Calculated properties

DFT-r2SCAN gives orthorhombic BaCaGe3 [Cmcm] a spectral position of the reflectivity minimum of 690 nm and a reflectance at the dip of 37 %.
r²SCAN+rVV10 gives tetragonal La2Sc2Bi2P [I4/mmm] a spectral position of the reflectivity minimum of 690 nm and a reflectance at the dip of 35 %.
DFT-r2SCAN predicts that orthorhombic Ca6In5Ge [Cmmm] has a spectral position of the reflectivity minimum of 480 nm and a reflectance at the dip of 51 %.
DFT-r2SCAN gives La2MgAg3In4 [P-4m2] a spectral position of the reflectivity minimum of 410 nm and a reflectance at the dip of 45 %.
DFT-r2SCAN gives tetragonal VPdAu [I4mm] a spectral position of the reflectivity minimum of 570 nm and a reflectance at the dip of 52 %.
DFT-r2SCAN predicts that orthorhombic SrAgGa [Pnma] has a spectral position of the reflectivity minimum of 700 nm and a reflectance at the dip of 53 %.
DFT-r2SCAN predicts that tetragonal Sr2MgPd4Ge3 [P-4m2] has a spectral position of the reflectivity minimum of 410 nm and a reflectance at the dip of 34 %.
DFT-r2SCAN predicts that half-Heusler NbCoSb [F-43m] has a spectral position of the reflectivity minimum of 400 nm and a reflectance at the dip of 48 %.
DFT-r2SCAN gives orthorhombic Mg6GaSi2 [Immm] a spectral position of the reflectivity minimum of 520 nm and a reflectance at the dip of 65 %.
DFT-r2SCAN gives orthorhombic MgAg3Zn2 [Cmmm] a spectral position of the reflectivity minimum of 460 nm and a reflectance at the dip of 60 %.
DFT-r2SCAN predicts that Sc2Pd [Fd-3m] has a spectral position of the reflectivity minimum of 400 nm and a reflectance at the dip of 41 %.
DFT-r2SCAN predicts that AgAu5 [Cmmm] has a spectral position of the reflectivity minimum of 420 nm and a reflectance at the dip of 40 %.